| Crystal | Functional | Unit-cell volume (3 atoms) [Å³] |
|---|---|---|
| 1T-niobium diselenide | PBE+D3(BJ) | 61.98 |